TaWMn4AlSn (R3m)
functional: DFT (r2SCAN)
net spin moment: 1.32 μ_B/atom

RuNbO4 (No. 109)
functional: HISS
net spin moment: 0.17 μ_B/atom

LuCo2Ge2 (I4/mmm)
functional: DFT (r2SCAN)
net spin moment: 0.00 μ_B/atom

Mn2SiO4 (No. 62)
functional: r2SCAN+U
net spin moment: 0.00 μ_B/atom